Calculated properties

rhombohedral YOF in R-3m / DFT (PBEsol) / unit-cell volume (hexagonal axes): 232.0 Å³ / number of formula units Z: 6
rhombohedral Sb₂Se₃ / PBE+D3(BJ) / unit-cell volume (hexagonal axes): 392.5 Å³ / number of atoms in the cell: 15 / volume per atom: 26.17 Å³
Co₇Si₁₆As in Fm-3m / DFT (r2SCAN) / unit-cell volume (Z = 4): 1252 Å³ / volume per atom: 13.04 Å³
Ti₄Ru₃Ir in Pmmm / DFT (r2SCAN) / unit-cell volume (8 atoms): 115.9 Å³
ScGaAlN₃ in P3m1 / PET-MAD-S 1.6 (machine-learned potential) / unit-cell volume (6 atoms): 57.75 Å³ / volume per atom: 9.626 Å³
Cd₂SeTe in R-3m / DFT (PBEsol) / unit-cell volume (hexagonal axes): 295.2 Å³ / number of atoms in the cell: 12 / volume per atom: 24.60 Å³
RbNaLiMn₃P₃ in P4mm / r2SCAN+rVV10 / unit-cell volume: 351.7 Å³ / number of atoms in the cell: 18
HfPd2Cu in P4/mmm / DFT (PBEsol) / unit-cell volume: 61.36 Å³ / number of formula units Z: 1 / volume per atom: 15.34 Å³
3C-Ag / DFT (PBEsol) / unit-cell volume (4 atoms): 66.47 Å³
Zr₃MnIn₆ in Pm / hybrid DFT (HSE06) / unit-cell volume (10 atoms): 217.8 Å³
Mg₅S₄Se in I4/mmm / DFT (PBE) / unit-cell volume (20 atoms): 377.7 Å³
Sr₂BiSbO₆ in R-3 / DFT (r2SCAN) / unit-cell volume (hexagonal axes, 30 atoms): 443.9 Å³
Ti₂GeN in R-3m / hybrid DFT (HSE06) / unit-cell volume (hexagonal axes, Z = 3): 153.6 Å³
Ba₂MgZn₃Ge₄ in P-4m2 / DFT (r2SCAN) / unit-cell volume (10 atoms): 223.0 Å³
BP in R-3m / DFT (PBEsol) / unit-cell volume (hexagonal axes, Z = 6): 139.1 Å³ / volume per atom: 11.59 Å³
RaAuSeF in P4/nmm / DFT (r2SCAN) / unit-cell volume: 188.0 Å³ / number of formula units Z: 2 / volume per atom: 23.51 Å³